First-principles data

1. Sc4Te4Se in C2/m, (101)-oriented surface, outermost layer Sc4Te4Se, subsurface Sc4Te4Se: r2SCAN+rVV10 outer atoms move out from slab middle (Se) 0.04 Å
2. SiS2(110) on SnSe2(0001): r2SCAN+rVV10 work of separation 0.15 J/m², shortest distance across 3.32 Å, interface dipole -0.05 eV
3. VNiPt in Pmmm: r²SCAN (remark: metallic, and in good metals electrons carry most of the heat) bulk over shear modulus 2.33, longitudinal sound speed 5.34 km/s, transverse sound speed 2.79 km/s, mean sound speed 3.12 km/s, Debye temperature 397 K, minimum lattice thermal conductivity 1.1 W/(m K)
4. Ga4SnS7 (gallium tin sulfide) in Pc: r²SCAN rms displacement along one axis at 298 K (Ga) 0.107 Å, rms displacement along one axis at 298 K (Sn) 0.143 Å, rms displacement along one axis at 298 K (S) 0.119 Å
5. Ag2ScCl5 (silver scandium chloride) in Cmcm: r2SCAN+rVV10 energy above hull 78 meV/atom, cohesive energy 3.65 eV/atom, density 3.46 g/cm³
6. intermetallic Zr2Ni2AlBi in I-42d: r2SCAN+SOC (remark: The undoped crystal's own electrons and holes change the coefficient by 10 μV/K or more up to 10¹⁹ per cm³ at 600 K and up to 10²⁰ at 900 K, and the second set's often at heavier doping and lower temperature too. Those values, of which some even have their sign reversed, hang on the gap, and on giving electrons and holes the same relaxation time. HSE06 gives these bands a gap of 0.68 eV) undoped Seebeck coefficient (600 K) -390 μV/K, undoped Seebeck coefficient (900 K) -313 μV/K
7. Sr3Cd4Si2 in C2/m: r²SCAN density 5.146 g/cm³, mean distance to the nearest neighbour 2.905 Å, lattice constant a 11.98 Å, lattice constant b 4.635 Å, lattice constant c 9.325 Å, β of the conventional cell 106.7 °
8. intermetallic FeIr2 in I41/amd: r²SCAN sizes of spin moments (with spin-orbit coupling, Fe) 3.15 μB
9. Mg4P6N12S in I-43m, interstitial N: HSE06 transition level above valence band (+1/0) 1.73 eV, transition level below conduction band (+1/0) 4.62 eV, transition level above valence band (0/-1) 3.49 eV, transition level below conduction band (0/-1) 2.86 eV, transition level above valence band (-1/-3) 5.25 eV, transition level below conduction band (-1/-3) 1.11 eV
10. YZr2Cu4Si4 (yttrium zirconium copper silicide) in Immm: r²SCAN shear modulus 82.5 GPa, Young's modulus 207 GPa, Poisson ratio 0.25, density 6.23 g/cm³, hydrostatic bulk modulus 140 GPa, universal anisotropy index 0.43
11. K2HgMnCl6 (potassium mercury manganese chloride) in P-1: r2SCAN+U+rVV10 energy above hull 31 meV/atom, density 3.51 g/cm³, formation energy with spin-orbit coupling -1.620 eV/atom
12. Gd2B (gadolinium boride) in R-3m: HSE06 transverse speed of sound in a polycrystal 1.656 km/s, elastic Debye temperature 186.5 K